DFT results

1. Rb2SnO2 in P-1, triclinic: HSE06 calculated minimum vertical gap between the valence and conduction bands 2.26 eV
2. Ag2PuO4 in Cmmm, orthorhombic: r2SCAN+U mean Bader charge on silver atoms 0.60 e, mean Bader charge on plutonium atoms 2.68 e, mean Bader charge on oxygen atoms -0.97 e